Simulation summary

AlLa3Se2 (Immm) by r²SCAN+rVV10 -> elastic constant C44 22.2 GPa, elastic constant C55 68.1 GPa, elastic constant C66 20.6 GPa
BiAg3Ba2Sb4 (P-4m2) by r²SCAN+rVV10 -> average imaginary part of the interband relative permittivity (800–2500 nm) 12
AuPd8 (I4/mmm) by r2SCAN -> ΔHf -0.02 eV atom⁻¹
Al4P2AsSb (P3m1) by r2SCAN -> volume per atom 23.2 Å^3/atom